First-principles data

With r2SCAN meta-GGA, we obtain for cubic PdFeV6 [No. 200] a net spin moment of 0.00 μB per atom.